{"compound": "TeSe2", "space_group": "C2/m", "method": "optB86b-vdW", "remark": "doubtful: it relaxed to a cell whose proportions differ from the given one's by over 8%", "conventional cell volume [Å³]": 161.4, "number of atoms in the cell": 6}
{"compound": "monoclinic As1 Cs1 O3", "space_group": "P2_1/c", "method": "r²SCAN", "cell volume (20 atoms) [Å³]": 409.2}
{"compound": "monoclinic Ba1 Se2 Sr5 Te4", "space_group": "C2/m", "method": "GGA-PBEsol", "volume of the conventional unit cell [Å³]": 834.9, "number of atoms in the cell": 24}
{"compound": "MoSe2", "space_group": "P-3m1", "method": "PET-OMAD-S (machine-learned potential)", "unit-cell volume [Å³]": 59.20, "number of formula units Z": 1}
{"compound": "monoclinic Al1 As1 Ga1 P1", "space_group": "Cm", "method": "GFN1-xTB (tight binding)", "unit-cell volume [Å³]": 177.4, "number of atoms in the cell": 8}
{"compound": "cubic La2 O6 Ti1 Zn1", "space_group": "Fm-3m", "method": "r²SCAN", "unit cell volume (40 atoms) [Å³]": 485.5}
{"compound": "tetragonal Ba2 O8 Te1 W1", "space_group": "I-4", "method": "MACE-MPA-0 (machine-learned potential)", "volume of the unit cell [Å³]": 426.0, "number of formula units Z": 2}
{"compound": "CsRbCd2P2", "space_group": "C2/m", "method": "r²SCAN", "unit cell volume [Å³]": 377.6, "number of atoms in the cell": 12, "volume per atom [Å³]": 31.47}
{"compound": "monoclinic As2 Ir1 Re1 Te2", "space_group": "P2_1", "method": "r2SCAN+rVV10", "volume of the conventional unit cell (Z = 2) [Å³]": 243.2}
{"compound": "tetragonal Co3 Fe1 Mn4", "space_group": "P4/mmm", "method": "GGA-PBEsol", "unit cell volume [Å³]": 87.77, "number of formula units Z": 1, "volume per atom [Å³]": 10.97}
{"compound": "tetragonal H2 Hf2 Pt1", "space_group": "I4/mmm", "method": "r²SCAN", "volume of the conventional unit cell [Å³]": 125.5, "number of atoms in the cell": 10}
{"compound": "rhombohedral As1 In7 P2 Sb4", "space_group": "R3m", "method": "PET-OMAD-S (machine-learned potential)", "volume of the conventional unit cell (hexagonal axes, 42 atoms) [Å³]": 1298}
{"compound": "monoclinic Bi1 K2 Sc1 Se4", "space_group": "P2/m", "method": "r2SCAN+rVV10", "cell volume (8 atoms) [Å³]": 223.2}
{"compound": "trigonal Al1 S3 Ti1", "space_group": "P-3m1", "method": "r2SCAN+rVV10", "unit-cell volume [Å³]": 199.4, "number of formula units Z": 2}
{"compound": "Pd", "space_group": "Fm-3m", "method": "DFT-LDA", "cell volume V [Å³]": 56.76, "number of atoms in the cell": 4}
{"compound": "hexagonal Al3 Co2 Hf3 Rh1", "space_group": "P-62m", "method": "r2SCAN+rVV10", "conventional cell volume (Z = 1) [Å³]": 140.6, "volume per atom [Å³]": 15.63}
{"compound": "rhombohedral C2 Ta3", "space_group": "R-3m", "method": "r²SCAN", "unit cell volume (hexagonal axes) [Å³]": 190.8, "number of formula units Z": 3, "volume per atom [Å³]": 12.72}
{"compound": "monoclinic Cu1 Sr2 Zn2", "space_group": "C2/m", "method": "r²SCAN", "unit cell volume [Å³]": 532.2, "number of atoms in the cell": 20, "volume per atom [Å³]": 26.61}
{"compound": "tetragonal C3 Ge1 Si2", "space_group": "I-4m2", "method": "GGA-PBE", "cell volume V (12 atoms) [Å³]": 133.5, "volume per atom [Å³]": 11.13}
{"compound": "rhombohedral Ca6 Ir1", "space_group": "R-3", "method": "r²SCAN", "unit cell volume (hexagonal axes, 21 atoms) [Å³]": 808.1}
{"compound": "CsWOF5", "space_group": "I4mm", "method": "HSE06+D3", "unit cell volume [Å³]": 455.4, "number of atoms in the cell": 16}
{"compound": "orthorhombic Mg1 O2", "space_group": "Immm", "method": "GGA-PBEsol", "conventional cell volume [Å³]": 56.86, "number of atoms in the cell": 6, "volume per atom [Å³]": 9.476}
{"compound": "trigonal Pt1 S8 Sn1 Ti2", "space_group": "P3m1", "method": "r2SCAN+rVV10", "unit cell volume [Å³]": 243.4, "number of atoms in the cell": 12}
{"compound": "rhombohedral Au1 Cd6 O24 Sc1 Ti7 Zr1", "space_group": "R3", "method": "r²SCAN", "volume of the unit cell (hexagonal axes, Z = 3) [Å³]": 1432}
{"compound": "hexagonal Mo1 P1", "space_group": "P6_3/mmc", "method": "r²SCAN", "unit cell volume [Å³]": 57.79, "number of formula units Z": 2}
{"compound": "Lu3Ru2Ni", "space_group": "P4/mmm", "method": "PET-OMat-S (machine-learned potential)", "volume of the unit cell [Å³]": 109.5, "number of formula units Z": 1}
{"compound": "Tl3CuNb2Se12", "space_group": "P21/c", "method": "HSE", "remark": "it relaxed far from the starting structure", "unit cell volume [Å³]": 2084, "number of atoms in the cell": 72}
{"compound": "tetragonal Hf1 O2", "space_group": "P4_2/nmc", "method": "r²SCAN", "unit cell volume [Å³]": 65.61, "number of formula units Z": 2}
{"compound": "WNi8", "space_group": "I4/mmm", "method": "MEAM (force field)", "unit cell volume (18 atoms) [Å³]": 204.1, "volume per atom [Å³]": 11.34}
{"compound": "Li2Se", "space_group": "Fdd2", "method": "GGA-PBEsol", "volume of the unit cell (Z = 8) [Å³]": 409.3}
{"compound": "tetragonal Fe1 Nb1 O6 Sr2", "space_group": "P4/mmm", "method": "r²SCAN", "conventional cell volume [Å³]": 126.6, "number of formula units Z": 1, "volume per atom [Å³]": 12.66}
{"compound": "orthorhombic Bi1 O6 Pd2 Tl1", "space_group": "Cccm", "method": "r2SCAN+rVV10", "unit cell volume (40 atoms) [Å³]": 527.2}